1. MgMo2O4 (Fd-3m), temperature: 300, mass of: Mg, mass: 300.0: Boltzmann equation in r²SCAN+U, with Mg's mass set to 300 mean phonon Γ/ω at 300 K (r2SCAN+U BTE, atomic mass of one species altered) 0.74 %, κ$_C$/(κ$_P$ + κ$_C$) at T = 300 K (phonon BTE, r2SCAN+U, mass substitution on one element) 2.10 %, τ$_{4ph}$⁻¹/τ$_{tot}$⁻¹ of heat-carrying modes (300 K, BTE, r²SCAN+U, modified mass for one element) 12.1 %, phonon MFP at 50% κ$_L$ accumulation at 300 K from the r2SCAN+U BTE with the atomic mass of one element modified 129.4 nm